First-principles data

According to DFT-r2SCAN, Na2Te4O9 (space group P-1) has a unit cell volume (30 atoms) of 469.2 Å³.